Calculated properties

Formula & Space group & Theory & Result \\
\hline
SrPtSnSi$_{2}$ (strontium platinum tin silicide) & I4mm & r2SCAN & unit-cell volume (10 atoms) 211.9 Å³ \\
FeSbS & P2$_{1}$/c & r2SCAN+rVV10 & unit-cell volume 195.5 Å³; number of formula units Z 4; volume per atom 16.29 Å³ \\